Simulation summary

PBEsol+DMFT run on Co4Ni4N (I4/mmm), 1 + 1 superlattice finished: Sommerfeld parameter γ = 146.70 mJ/(mol K²)
r2SCAN run on trigonal Ca2Mg12Al7 (P-3) finished: energy above the hull (EAH) = 66 meV/atom, E_coh = 2.42 eV per atom, D(E_F) = 0.36 per eV per atom, γ_bare = 17.8 mJ/(mol K²), theoretical density = 2.05 g/cc
r2SCAN run on Pt3In5Sn (C2/c) finished: energy above the hull (EAH) = 0.0 meV/atom, E_coh = 4.18 eV per atom, D(E_F) = 0.34 per eV per atom, γ_bare = 7.29 mJ/(mol K²), theoretical density = 10.77 g/cc, E_form (SOC) = -0.578 eV per atom
PBEsol+DMFT run on hcp nickel (Ni), +3% [0001] uniaxial strain, lateral dimensions fixed finished: Sommerfeld parameter γ = 28.80 mJ/(mol K²); vs experimental value: unstrained Ni (Fm-3m): Sommerfeld coefficient = 7 mJ/(mol K²) (ferromagnetic state, below Curie temperature)
PBEsol+DMFT run on infinite-layer SrCuO2 (P4/mmm) finished: Sommerfeld parameter γ = 2.848 mJ/(mol K²)
r2SCAN+U+rVV10 run on vacancy-ordered double perovskite cesium hexachlorotungstate(IV) (Cs2WCl6) finished: entropy of lattice vibrations at 50 K = 68.4 J/(mol K), entropy of lattice vibrations at 100 K = 157.5 J/(mol K), entropy of lattice vibrations at 200 K = 283.5 J/(mol K), entropy of lattice vibrations at 298 K = 366.3 J/(mol K), entropy of lattice vibrations at 600 K = 519.3 J/(mol K), entropy of lattice vibrations at 1000 K = 632.7 J/(mol K)
r2SCAN run on cubic TiFe3C (Pm-3m) finished: energy above the hull (EAH) = 348 meV/atom, E_coh = 5.30 eV per atom, D(E_F) = 0.45 per eV per atom, γ_bare = 5.35 mJ/(mol K²), theoretical density = 6.73 g/cc
r2SCAN+rVV10 run on CsAu3S2 (P-3m1) finished: C_v(50 K) = 82.8 J/(mol K), C_v(100 K) = 106.8 J/(mol K), C_v(200 K) = 132.0 J/(mol K), C_v(298 K) = 140.4 J/(mol K), C_v(600 K) = 147.0 J/(mol K), C_v(1000 K) = 148.8 J/(mol K)
r2SCAN run on Ni2Zn3 (R-3m) finished: energy above the hull (EAH) = 44 meV/atom, E_coh = 2.93 eV per atom, D(E_F) = 0.30 per eV per atom, γ_bare = 3.50 mJ/(mol K²), theoretical density = 8.66 g/cc
r2SCAN run on orthorhombic SrPtIn4 (Pmma) finished: energy above the hull (EAH) = 59 meV/atom, E_coh = 3.40 eV per atom, D(E_F) = 0.35 per eV per atom, γ_bare = 4.92 mJ/(mol K²), theoretical density = 8.28 g/cc, E_form (SOC) = -0.549 eV per atom
r2SCAN run on monoclinic Sc6SbAs2Se3 (C2/m) finished: energy above the hull (EAH) = 28 meV/atom, E_coh = 4.98 eV per atom, D(E_F) = 0.41 per eV per atom, γ_bare = 11.8 mJ/(mol K²), theoretical density = 5.05 g/cc, E_form (SOC) = -1.648 eV per atom
PBEsol+DMFT run on NbPdSi (I4mm) finished: Sommerfeld parameter γ = 4.215 mJ/(mol K²)
PBEsol+DMFT run on WRu5 (P-62m) finished: Sommerfeld parameter γ = 11.964 mJ/(mol K²)
PBEsol+DMFT run on tetragonal Nb4CoAs (P4/mcc) finished: Sommerfeld parameter γ = 11.832 mJ/(mol K²)
PBEsol+DMFT run on tetragonal TiNbWAl (P4mm), (110) surface, 11.5 Å thick layer finished: Sommerfeld parameter γ = 6.348 mJ/(mol K²)
r2SCAN run on hexagonal Ni6CuSb (P-6m2) finished: energy above the hull (EAH) = 64 meV/atom, E_coh = 4.29 eV per atom, D(E_F) = 0.80 per eV per atom, γ_bare = 15.04 mJ/(mol K²), theoretical density = 9.55 g/cc, E_form (SOC) = 0.002 eV per atom